Calculated properties

When rhombohedral Sc<sub>4</sub>Sr<sub>3</sub>O<sub>9</sub> in R3, #146 is calculated with DFT (r2SCAN), the powder d<sub>eff</sub> is 0.70 pm/V, the max. d<sub>SHG</sub> (all polarizations parallel) is 0.98 pm/V and the Miller's delta is 0.026 pm/V.
We ran DFT (r2SCAN) on monoclinic GaAuPd<sub>2</sub>O<sub>5</sub> in C2/m, #12 and found that its net spin moment is 0.02 μ_B/atom.
We ran DFT-PBEsol on orthorhombic HfNb<sub>2</sub>C<sub>3</sub> in Immm, #71 (on the lattice of Nb2TiC3) and found that its total EPC strength λ is 0.517 and its electronic MFP λ<sub>e</sub> (T = 300 K) is 7.158 nm.
We ran PBE0 on C<sub>O</sub>-S<sub>O</sub> in monoclinic HfO<sub>2</sub> (remark: a level of C_O–S_O may be missing) and found that its pair binding energy ((C<sub>O</sub>-S<sub>O</sub>)<sup>2+</sup> formed from C<sub>O</sub><sup>2+</sup> + S<sub>O</sub><sup>0</sup>, energy cost of separating the pair) is 1.88 eV, its pair binding energy ((C<sub>O</sub>-S<sub>O</sub>)<sup>+</sup> formed from C<sub>O</sub><sup>+</sup> + S<sub>O</sub><sup>0</sup>, energy cost of separating the pair) is 2.04 eV, its pair binding energy ((C<sub>O</sub>-S<sub>O</sub>)<sup>0</sup> formed from C<sub>O</sub><sup>0</sup> + S<sub>O</sub><sup>0</sup>, energy cost of separating the pair) is 2.09 eV and its pair binding energy ((C<sub>O</sub>-S<sub>O</sub>)<sup>2-</sup> formed from C<sub>O</sub><sup>2-</sup> + S<sub>O</sub><sup>0</sup>, energy cost of separating the pair) is 0.25 eV.
When a (01-12) slab of rhombohedral MnCN<sub>2</sub> in R-3m, #166 (top layer N, then MnC) is calculated with DFT (r2SCAN), the surface energy σ is 0.43 J m-2.
When Sc3Rh2Ge3 in Cmcm is calculated with Meep, on r2SCAN, the WGP extinction ratio at 365 nm is 30.2 dB and the wire-grid polarizer transmittance at 365 nm is 65 %.
When Ca2LaNbO6 in P21/c is calculated with hybrid DFT (HSE06), the calculated smallest valence-to-conduction band separation at the same k-point is 5.06 eV and the calculated band gap including spin-orbit coupling is 4.84 eV.
We ran DFT (LDA) on trigonal Cu<sub>2</sub>Cd<sub>2</sub>Ca<sub>3</sub>As<sub>4</sub> in P-3m1, #164 (-0.75% biaxial strain in the (11-20) plane) and found that its cell volume per atom is 20.2 Å³ per atom.
When cubic CeO in Fm-3m, #225 is calculated with r2SCAN+U, the plasma frequency is 5.22 eV, the rms electron group velocity at E<sub>F</sub> is 6.04 ×10⁵ m/s and the resistivity–mean free path product (ρλ) is 11.3 ×10⁻¹⁶ Ω m².
When AgTeCl5 in Cc is calculated with r2SCAN+rVV10, the E above hull is 54 meV/atom, the cohesive energy is 2.46 eV per atom, the mass per unit volume is 3.47 g/cc and the spin-orbit-corrected formation energy per atom is -0.704 eV per atom.
We ran r2SCAN+rVV10 on LaBiS3 in P21/m and found that its average La Bader charge is 1.92 e, its average Bi Bader charge is 1.39 e and its average S Bader charge is -1.10 e.
We ran DFT (r2SCAN) on tetragonal Au<sub>4</sub>YLa<sub>3</sub> in P4/mmm, #123 and found that its perceptual lightness L* is 83, its a* is -12, its CIE b* is 15 and its CIELAB chroma C* is 19.
We ran vdW-DF3-opt2 on trigonal Sb<sub>2</sub>Te<sub>3</sub> in P-3m1, #164 and found that its net spin moment is 0.00 μ_B/atom.
We ran PET-MAD-S 1.6 (machine-learned potential) on tetragonal V<sub>2</sub>ZrHfSi<sub>2</sub> in I4mm, #107 (on the lattice of HfZrNb2Si2) and found that its minimum optical phonon frequency ω<sub>min</sub> at the Γ point (imaginary modes negative) is 109.9 1/cm.
We ran hybrid DFT (HSE06) on tetragonal LiAu<sub>4</sub> in I4/mmm, #139 and found that its cell volume per atom is 16.6 Å³ per atom.
We ran DFT-PBEsol on a (110) slab of tetragonal Au<sub>4</sub>VHf in P4/mmm, #123 (4.9 Å film) and found that its average DOS within approximately ±0.2 eV of the Fermi level is 0.865 states/eV per atom, its spin polarization around the Fermi energy is 34.34 % and its maximum spin magnetic moment on a single atom is 1.914 Bohr magnetons.
We ran r2SCAN+U on BaYCuCoO5 in P4/nmm and found that its mass per unit volume is 6.29 g/cc.
When rhombohedral YbCaSbI in R3m, #160 is calculated with r2SCAN+rVV10, the 450 nm reflectance is 28 %, the 550 nm reflectance is 28 %, the 633 nm reflectance is 26 % and the 650 nm reflectance is 25 %.
We ran r2SCAN with HSE06 band edges on Pb<sub>Li</sub> in orthorhombic Pb<sub>3</sub>Li<sub>14</sub>Rb<sub>2</sub>O<sub>14</sub> in Immm, #71 (site 16o at 0.23 0.34 0.13, in the growth that favours it most) (remark: further charges may be stable) and found that its charge-state +3 formation energy (E<sub>F</sub> at the VB maximum) is -2.57 eV and its charge-state +2 formation energy (E<sub>F</sub> at the VB maximum) is -1.20 eV.
We ran DFT (r2SCAN) on rhombohedral TlBS<sub>2</sub> in R-3m, #166 (at 300 K) and found that its v<sub>median</sub> of heat carriers along the axis of smallest κ is 1.3 km s⁻¹ and its median relaxation time τ of the heat carriers in the most thermally resistive direction is 11 ps.
We ran r2SCAN+rVV10 on monoclinic C<sub>8</sub>H<sub>11</sub>N<sub>9</sub>O<sub>5</sub> in P2<sub>1</sub>/m, #11 and found that its electron DOS mass m<sub>de</sub> is 2.8 m_e, its electron effective density of states (Nc) at 300 K is 1.2e+20 per cm³, its ΔE to next CB is 0.26 eV, its m<sub>h</sub>* is 8.1 m_e, its valence-band density-of-states effective mass is 5.5 m_e and its effective density of states for holes at T = 300 K is 3.2e+20 per cm³.
When monoclinic Cs<sub>5</sub>H<sub>4</sub>Br in C2/m, #12 is calculated with DFT (r2SCAN) (remark: doubtful), the hole effective mass m<sub>h</sub>* harmonically averaged over directions is 1.798 m_e.
When In7AlP8 in F-43m is calculated with r2SCAN+rVV10, the orientation-averaged linear expansion coefficient α(300 K) is 4.4 ppm/K, the average linear thermal expansion coefficient between 300 and 1000 K is 5.1 ppm/K, the fully quasi-harmonic thermal expansion coefficient at 300 K is 4.4 ppm/K, the mode-averaged Grüneisen parameter ⟨γ⟩ at T = 300 K is 0.63, the isochoric temperature derivative of pressure at 300 K is 0.94 MPa/K and the zero-point lattice expansion ΔV/V is 0.40 % of volume.
When rhombohedral SnCaB<sub>2</sub>S<sub>6</sub> in R-3, #148 is calculated with DFT (r2SCAN), the mean Ca on-site force constant is 73 N/m, the mean Sn on-site force constant is 160 N/m, the mean B on-site force constant is 296 N/m and the mean S on-site force constant is 171 N/m.